formula  symmetry  method  remark  result
PtZrSe4  P-3m1  r2SCAN+rVV10  without LO-TO splitting  maximum zone-center phonon frequency (no LO-TO splitting) 265 cm^-1
GaAlSb2  C222  DFT-PBEsol  -  lowest zone-center optical phonon frequency (negative if imaginary) 17.86 cm^-1
FeO (iron monoxide)  C2/c  DFT (r2SCAN)  -  net magnetic moment μ 0.0 Bohr magnetons per atom
PbSbF7  P-1  r2SCAN+rVV10  -  calculated smallest direct band-gap energy Eg,dir 4.64 eV
AuSbTe  Pca21  DFT (r2SCAN)  -  calculated band gap Eg 0.6 eV
Sc4P  Pbcm  DFT (r2SCAN)  -  maximum atomic magnetic moment μ_max 0.24 μB; saturation magnetization 0.10 T; spin polarization ratio at the Fermi energy (absolute value) 29 %; energy by which FM order is favored over the best competing order 11 meV per magnetic atom
SbAl3As4  P-43m  DFT (LDA)  -  density of states N(E) averaged over approximately EF ± 0.2 eV 0.261 states/eV per atom
Nb2CN  P4/mmm  DFT-PBEsol  -  crystal density 8.187 g/cm³; ⟨dNN⟩ 2.205 angstrom; lattice constant a 3.118 angstrom; c 4.420 angstrom; mean distance between the niobium site and the 6 closest atoms 2.206 angstrom